DFT results

Compound; Space group; System; Functional; Remark; Result
F6 Ru1 Ti1; R-3; -; r2SCAN+U; -; "nearest-neighbour Ti–F distance 1.89 angstrom; nearest-neighbour Ru–F distance 2.05 angstrom"
monoclinic SiAs; C2/m; -; r2SCAN+rVV10; -; "rms atomic displacement of silicon per Cartesian direction at 298 K 0.098 angstrom; rms atomic displacement of arsenic per Cartesian direction at 298 K 0.100 angstrom"
O9 P3 Rb1 Zn1; R32; -; HSE06; -; "electronic part of the relative permittivity (ε_el) 2.22; refractive index 1.49; optical birefringence 0.014; sub-bandgap reflectance 0.039; electronic polarizability 15.4 Å³ per formula unit"
α-La2WO6; -; nickel dopant on a tungsten site (Ni_{W}), site 4b at 0.17 0.73 0.99; r2SCAN with HSE06 band edges; further charges may be stable; full width at half maximum of the emission band at 300 K for electron capture at charge 0 0.60 eV
Mg3P2; P-3m1; -; r2SCANh, of the electrons alone, at long wavelengths; -; "optical birefringence 0.119; refractive index 2.741"
KNaLaNbO5; P4/nmm; N on O's site, site 2c at 0.25 0.25 0.97, in the growth that favours it most; r2SCAN with HSE06 band edges; -; "formation energy in the +2 charge state with the Fermi level at the valence band maximum -1.27 eV; formation energy in the 0 charge state with the Fermi level at the valence band maximum 2.12 eV; formation energy in the -1 charge state with the Fermi level at the valence band maximum 3.95 eV"
Rb2NaNpF6; P-1; -; r2SCAN; -; electron effective mass 0.52 m_0
Al6 O12 Sr4 Te1; I-43m; -; r2SCAN; -; "wavenumber of the most intense infrared band 877 1/cm; I_IR of the strongest band 6794 km/mol; sum of IR intensities 13048 km/mol; highest LO frequency of the IR-active modes 937 1/cm"
TiTcCoSn; F-43m; -; r2SCAN; -; "E_hull 47 meV per atom; cohesive energy 5.03 eV per atom; ρ 9.12 g/cm3; formation energy per atom including spin-orbit coupling -0.295 eV per atom"
ZrSiO4 glass; -; hydrogen at an interstitial site (H_{i}); HSE06; "this method missed its lab check; a learned potential made the glass; only 3 of 6 sites gave a value"; standard deviation over sites of the vertical charge transition level above the VBM, charge 0 to +1 0.18 eV
Ag3 F8 P1; C222; positive charge carriers (holes); r2SCAN+SOC; The holes are so heavy that they may hop rather than move in bands, which the calculation assumes; "maximum S²σ/τ at 300 K 8.3 ×10¹⁰ W/(m K² s); maximum S²σ/τ at 600 K 8.7 ×10¹⁰ W/(m K² s); maximum S²σ/τ at 900 K 7.8 ×10¹⁰ W/(m K² s)"
Ca7 Ge1 O48 Ru16; P31m; -; r2SCAN; -; magnetic moment per atom 0.00 μB/atom
Ta2C (01−12)–Sc (0001) interface; -; -; r2SCAN+rVV10; -; "work of separation W_sep 3.68 J/m²; adhesion work (no more than twice the surface energy of the metal) 3.00 J/m²; contact angle θ 0 °; interlayer distance at the interface 1.77 angstrom"
Al1 La3 Mg1 S7; P63; nitrogen dopant on a sulfur site (N_{S}), site 2b at 1/3 2/3 0.78; r2SCAN with HSE06 band edges; further charges may be stable; full width at half maximum of the emission band at 300 K for electron capture at charge 0 0.43 eV
La5PAs4; Immm; -; HSE06; doubtful: the gap is so narrow that the bands may be crossed or inverted; calculated lowest direct band-gap energy E_dir 0.450 eV
Al1 As1 In5 P5; P3m1; -; GFN1-xTB (tight binding); -; average volume per atom 25.8 Å^3/atom